[DFT-PBE] Ti₄MoW₃C₄N₄ (P3m1): unit-cell volume (16 atoms) = 165.0 Å³, volume per atom = 10.31 Å³
[r2SCAN+U] RbNiCrF₆ (Imma): volume of the conventional unit cell (36 atoms) = 532.4 Å³, volume per atom = 14.79 Å³
[PET-OMAD-S (machine-learned potential)] MgPd3 (Cmmm): unit cell volume (8 atoms) = 119.3 Å³, volume per atom = 14.91 Å³
[DFT-PBEsol] VPd₂Cd (Cmmm): volume of the conventional unit cell = 120.2 Å³, number of atoms in the cell = 8
[r2SCAN+U] HfVO₃ (R-3): cell volume (hexagonal axes) = 355.5 Å³, number of atoms in the cell = 30, volume per atom = 11.85 Å³
[PET-OMAD-S (machine-learned potential)] TaNb₃N₄ (P3m1): volume of the unit cell = 84.88 Å³, number of formula units Z = 1
[DFT (LDA)] AlScZr2 (P4mm): volume of the conventional unit cell = 80.52 Å³, number of atoms in the cell = 4
[DFT-r2SCAN] Na2AuCl (Fm-3m): unit-cell volume (16 atoms) = 358.5 Å³
[PET-MAD-S 1.6 (machine-learned potential)] YSeH (P-6m2): volume of the unit cell (Z = 1) = 49.95 Å³
[DFT-HSE06] Hf₃O₃N₂ (R-3m): volume of the conventional unit cell (hexagonal axes, 24 atoms) = 275.8 Å³, volume per atom = 11.49 Å³
[DFT-r2SCAN] Co3CuSb12 (R-3): unit cell volume (hexagonal axes, Z = 3) = 1150 Å³, volume per atom = 23.96 Å³
[PET-OMat-S (machine-learned potential)] KScTe₂ (R3m): unit cell volume (hexagonal axes, Z = 3) = 398.6 Å³, volume per atom = 33.21 Å³